Calculated properties

formula  space group  method  remark  result
lithium metathioborate  I-42d  r2SCAN  -  volume of the unit cell 236.2 Å³; number of atoms in the cell 16; volume per atom 14.76 Å³
Zr-Ir-Co compound Zr2IrCo  R-3m  PET-OMat-S (machine-learned potential)  -  unit-cell volume (hexagonal axes, Z = 3) 207.3 Å³
PtS  P42/mmc  PBE0  -  unit-cell volume 74.56 Å³; number of atoms in the cell 4; volume per atom 18.64 Å³
SrRh2As2  I4/mmm  r2SCAN  -  volume of the unit cell (10 atoms) 199.4 Å³; volume per atom 19.94 Å³
In4CN2O  I-42m  r2SCAN  -  cell volume V 257.0 Å³; number of atoms in the cell 16; volume per atom 16.06 Å³
Ac-Pt-Al compound AcPt3Al2  P6/mmm  PBE  -  unit-cell volume 114.4 Å³; number of atoms in the cell 6
Cd3PbSe2Te2  Cm  PET-OMAD-S (machine-learned potential)  -  conventional cell volume 511.9 Å³; number of formula units Z 2; volume per atom 31.99 Å³
zincblende cadmium(II) sulfide  -  r2SCAN  -  volume of the conventional unit cell 203.1 Å³; number of formula units Z 4
gallium hafnium oxide Ga2HfO5  Cc  r2SCAN  -  unit cell volume (160 atoms) 1670 Å³
fluorite-type LaH2  Fm-3m  PBEsol  -  volume of the unit cell 175.2 Å³; number of atoms in the cell 12; volume per atom 14.60 Å³
GdSBr  P21/c  PBE+U  -  volume of the conventional unit cell (12 atoms) 329.3 Å³
calcium selenogallate  Cccm  r2SCAN  -  conventional cell volume (28 atoms) 713.5 Å³
titanium niobium oxide TiNbO4  Cmmm  MACE-MPA-0 (machine-learned potential)  -  conventional cell volume 138.3 Å³; number of formula units Z 2
LaPtSn2Si  I4mm  HSE06  -  unit cell volume (Z = 2) 227.7 Å³; volume per atom 22.77 Å³
sodium barium tantalum oxide Na2Ba2Ta3O10  I4/mmm  r2SCAN  -  unit cell volume (34 atoms) 459.7 Å³; volume per atom 13.52 Å³
Ba-Mg-Ga compound BaMg5Ga2  Immm  PET-MAD-S 1.6 (machine-learned potential)  -  unit-cell volume (16 atoms) 402.1 Å³
La6Sb5Te  C2/m  r2SCAN+rVV10  -  volume of the conventional unit cell (24 atoms) 831.1 Å³
Cd5Te4S  R3m  r2SCAN+rVV10  -  volume of the unit cell (hexagonal axes, 30 atoms) 976.8 Å³; volume per atom 32.56 Å³
Al2Si4O12  P-1  r2SCAN+rVV10  -  volume of the unit cell (Z = 1) 215.1 Å³
AgMoO5P  C2/c  r2SCAN+U  -  cell volume V (32 atoms) 393.9 Å³
Ag3PS3  R3c  r2SCAN  -  volume of the unit cell (hexagonal axes, Z = 6) 887.9 Å³; volume per atom 21.14 Å³
Sc3O4Br  P4/mmm  rMS-RPBEl  -  unit-cell volume (Z = 1) 121.7 Å³
α-SnO  P4/nmm  LDA  -  unit cell volume (Z = 2) 67.84 Å³; volume per atom 16.96 Å³
tantalum monoarsenide  P63/mmc  r2SCAN  -  unit cell volume 70.20 Å³; number of formula units Z 2; volume per atom 17.55 Å³
Sn2CGe  P3m1  PBE  -  unit cell volume 173.4 Å³; number of atoms in the cell 8
Hf2SnO5  P21/c  HSE06  -  unit cell volume 421.8 Å³; number of atoms in the cell 32
ruthenium iron telluride RuFeTe4  P2/m  PBEsol  -  unit cell volume (6 atoms) 128.8 Å³; volume per atom 21.47 Å³
tantalum vanadium cobalt silicide Ta2VCo2Si3  Cmc21  PBE  -  unit cell volume (32 atoms) 429.4 Å³
Al3N2P  P3m1  r2SCAN  -  unit-cell volume 79.39 Å³; number of formula units Z 1
Rh4La2Ge3As  P-4m2  r2SCAN  -  unit cell volume 186.4 Å³; number of atoms in the cell 10
Mo-Ni-Cu-Al compound MoNiCuAl  Pmmm  PBEsol  -  cell volume (4 atoms) 51.36 Å³
manganese cobalt antimonide MnCo5Sb  P4/mmm  r2SCAN  doubtful: it relaxed to a cell whose proportions differ from the given one's by over 8%  volume of the conventional unit cell (Z = 1) 95.21 Å³; volume per atom 13.60 Å³